Crystal  Space group  Theory  Hole effective mass in the ab plane [mₑ]  Effective mass of holes in the c direction [mₑ]
Sr2ZrO2S2  I4/mmm  DFT (r2SCAN)  1.0  0.69